Within r²SCAN, Nb₂GaAlO₈ (Cm) is found to have a unit-cell volume of 291.0 Å³ and a number of formula units Z of 2.
Within GGA-PBEsol, La2LuScO6 (P-6m2) is found to have a unit cell volume of 152.8 Å³ and a number of atoms in the cell of 10.
Within rigid-ion Morse (force field), GeSiO₄ (P321) is found to have a unit cell volume of 218.0 Å³ and a number of formula units Z of 2.
OsCa₃LiO₆ (R3̄c) was studied in DFT-LDA, where its volume of the unit cell (hexagonal axes) equals 751.1 Å³ and its number of atoms in the cell equals 66.
Within BEEF-vdW, barium sulfide (P6₃/mmc) is found to have a unit cell volume of 132.7 Å³ and a number of atoms in the cell of 4.
Within r²SCAN, Ta2Co2Al (P4/mbm) is found to have a unit cell volume of 142.3 Å³ and a number of formula units Z of 2.
AlZr₂ (I4/mcm) was studied in MACE-MPA-0 (machine-learned potential), where its unit cell volume equals 251.4 Å³ and its number of formula units Z equals 4.
GaBe₂LiSe₄ (I4̄) was studied in r²SCAN, where its unit cell volume (16 atoms) equals 315.7 Å³.